Simulation summary

Compound  Symmetry  Theory  Remark  Total spin moment per formula unit [μB]
RaMn2Am2O7  I4/mmm  r2SCAN+U  -  0.00
IrNb₁₅N₂₀  Cm  r2SCAN meta-GGA  -  0.00
Mn₂Sb₂O₅  P3̄m1  DFT-LDA  another spin order may be lower  9.81
Rh₂Pt₃Ga  P6₃/mcm  DFT (PBEsol)  -  0.00